CuAuTeSe3 (P21/m, #11); optB88-vdW; calculated gap between filled and empty levels: 0.000 eV
PtMgNd (P-62m, #189); r²SCAN; colour CIELAB (L*): 82; colour CIELAB (a*): -6; colour CIELAB (b*): 10; colour CIELAB (C*): 12
Sn2Ag3Si3P6 (I-43m, #217); r²SCAN; highest mode slope: 6.2 cm-1/GPa; highest mode Gruneisen parameter: 1.00; least Gruneisen parameter of modes from 50 cm-1: -0.2; bulk modulus: 76 GPa
MoPb3O6 (R-3, #148); GGA-PBEsol; lowest optical phonon at the zone centre (negative if imaginary): -56.14 cm⁻¹
Hf2Ge (I4/mcm, #140), +4.5% [001]/[110] shear strain; HSE; density of states within about 0.2 eV of the Fermi level: 0.315 states/eV per atom; energy relative to the unstrained cell: 13.15 meV/atom; shear stress: 5.008 GPa
Al3Ni2Pd(110) (P4/mmm, #123), 8.2 Å thick; r²SCAN; calculated band gap: 0.00 eV
TaLaBa2O6 (R-3, #148); PBEsol+SOC; calculated widest gap near the Fermi level: 3.590 eV; calculated gap between filled and empty levels: 3.590 eV
β-Sr2SiO4 (P21/c, #14), Sr_i; r2SCAN with HSE06 band edges (remark: further charges may be stable); zero phonon line (hole capture at charge +1): 5.23 eV; relaxation energy (hole capture at charge +1): 1.35 eV; mean phonon energy (hole capture at charge +1): 38 meV; classical barrier to nonradiative capture (hole capture at charge +1): 2.78 eV; emission peak if radiative (hole capture at charge +1): 3.88 eV; emission width at 300 K (hole capture at charge +1): 0.68 eV